Simulation summary

1. K2PtF6 (P-3m1): PBEsol unit-cell volume (9 atoms) 133.2 Å³
2. Ga3Al2Sb4As (R3m): LDA volume of the unit cell (hexagonal axes) 807.7 Å³, number of atoms in the cell 30
3. Al3 As2 B4 P5 (Imm2): PET-OMAD-S (machine-learned potential) unit cell volume (28 atoms) 436.2 Å³
4. double perovskite Sr₂CoNbO₆ (Fm3̄m): r2SCAN+rVV10 volume of the conventional unit cell (Z = 4) 463.6 Å³
5. Sb2BiPTe2Se4 (Cm): r2SCAN+D3(BJ) volume of the conventional unit cell 578.1 Å³, number of atoms in the cell 20
6. Al3 Au1 Co1 (P3m1): EAM (force field) unit cell volume (5 atoms) 84.69 Å³
7. Ba2 Hg1 S5 (Pnma): rVV10 cell volume 896.3 Å³, number of formula units Z 4
8. Cd1 Ni1 Zr1 (Cmcm): r2SCAN conventional cell volume 214.8 Å³, number of formula units Z 4
9. Y2Ni15Ir2 (R-3m): r2SCAN volume of the conventional unit cell (hexagonal axes) 722.8 Å³, number of formula units Z 3
10. B4 Fe1 Mn2 Re1 (Pm): PBEsol cell volume V (8 atoms) 68.21 Å³
11. Mn2 Nb3 Pd1 (P4/mmm): MACE-MPA-0 (machine-learned potential) volume of the conventional unit cell (6 atoms) 92.10 Å³
12. SnSi3O8 (C2): rigid-ion Morse (force field) unit cell volume 354.5 Å³, number of formula units Z 2, volume per atom 14.77 Å³
13. C1 N1 Ta1 V1 (Cm): PBE cell volume V (16 atoms) 163.0 Å³, volume per atom 10.19 Å³
14. C14H11Br2N (P21): r2SCAN+rVV10 volume of the conventional unit cell 591.9 Å³, number of formula units Z 2
15. Nb1 Ta1 W2 (Fm3̄m): r2SCAN unit cell volume 269.5 Å³, number of formula units Z 4
16. InAl3AsSb3 (R3m): r2SCAN+rVV10 unit cell volume (hexagonal axes) 692.9 Å³, number of formula units Z 3, volume per atom 28.87 Å³